Within PET-MAD-S 1.6 (machine-learned potential), V₅Mo in Cmmm, No. 65 is found to have a conventional cell volume of 166.3 Å³ and a number of atoms in the cell of 12.